Calculated properties

crystal	symmetry	system	functional	remark	result
SrLaPt₂Zn₂	P3̄m1, trigonal	-	r²SCAN	-	minimum platinum–zinc bond distance d_min 2.55 Å; minimum lanthanum–platinum bond distance d_min 3.15 Å; minimum strontium–zinc bond distance d_min 3.30 Å
Li₂BaPH	Cmcm, orthorhombic	-	r2SCAN+SOC	-	valence-band spin splitting 0.00 meV; valence-band spin-splitting constant 0.00 eV Å; conduction-band spin splitting 0.00 meV; conduction-band spin-splitting coefficient α 0.00 eV Å
VB	Pnma, orthorhombic	-	r²SCAN	-	principal EFG component Vzz at the V site 0.83 ×10²¹ V/m²; V-site field-gradient asymmetry parameter 0.34; size of the V NMR quadrupolar coupling CQ 1.05 MHz; highest nuclear quadrupole resonance frequency of vanadium 0.222 MHz; principal EFG component Vzz at the B site -0.19 ×10²¹ V/m²; B-site field-gradient asymmetry parameter 0.55
film of cubic Ag(110) on hexagonal InN(112̄0)	-	-	r2SCAN+rVV10	this method failed a lab check: work of separation	W_sep 1.46 J m⁻²
BaMoOF₄	Pbcm, orthorhombic	-	r2SCAN+U	-	modulus of rigidity (G) 24.3 GPa; elastic modulus (E) 62.7 GPa; Poisson's ratio 0.29; crystallographic density Dx 5.17 g cm⁻³; inverse volume compressibility 42.6 GPa; Ranganathan–Ostoja-Starzewski anisotropy index 1.4
Zr₂Ta₂SeSTe₆	P3m1, trigonal	(1+1) SL	HSE06+D3(BJ)	-	calculated bandgap energy 0.00 eV
Sc₃MgO	Cm, monoclinic	-	r²SCAN	-	Sc 3d orbital occupancy per atom 1.8; DOS-weighted average of E − EF over occupied Sc 3d states -1.32 eV; O 2p orbital occupancy per atom 4.9; DOS-weighted average of E − EF over occupied O 2p states -6.24 eV
MnWF₆	R3̄, rhombohedral	-	r2SCAN+U and HSE06	-	centre of the most intense infrared absorption band 494 cm^-1; integrated intensity of the strongest infrared absorption band 1138 km/mol; total IR intensity 2436 km/mol; largest ωLO among the polar modes 630 cm^-1
WIn2AsO8	Cmmm	-	r²SCAN	without LO-TO splitting	highest optical phonon frequency at Γ 836 cm^-1
Ta2NiS4	P-3m1	-	r2SCAN+rVV10	metallic, and in good metals electrons carry most of the heat	bulk modulus divided by modulus of rigidity 1.67; speed of longitudinal sound waves 4.14 km/s; transverse wave speed cT 2.39 km/s; mean sound velocity vm 2.65 km/s; ΘD 310 K; minimum lattice contribution to the thermal conductivity 0.77 W/m·K
In₂SiO₅	Cmcm, orthorhombic	-	r²SCAN	-	formation energy from the elements -2.09 eV atom⁻¹
K₂Li₂PbO₄	C2/m, monoclinic	-	HSE	-	calculated bandgap energy 3.02 eV
InAlO₃	Pnma, orthorhombic	-	r²SCAN	-	F_vib including zero-point energy at 50 K 75 meV/atom; F_vib including zero-point energy at 100 K 74 meV/atom; F_vib including zero-point energy at 200 K 67 meV/atom; F_vib including zero-point energy at 298 K 54 meV/atom; F_vib including zero-point energy at 600 K -20 meV/atom; F_vib including zero-point energy at 1000 K -174 meV/atom
LiAc₄CuO₈	Cmmm, orthorhombic	-	r²SCAN	-	minimum copper–oxygen bond distance d_min 1.89 Å; minimum lithium–oxygen bond distance d_min 2.24 Å; minimum actinium–oxygen bond distance d_min 2.46 Å
HfNbC	Pmn2₁, orthorhombic	-	r²SCAN	-	R at λ = 450 nm 43 %; R at λ = 550 nm 44 %; R at λ = 633 nm 47 %; R at λ = 650 nm 47 %
Sr5Ca4Mg2	Pbam	-	r²SCAN	-	E_hull 47 meV/atom; crystal binding energy relative to isolated atoms 1.88 eV atom⁻¹; crystallographic density Dx 2.15 g cm⁻³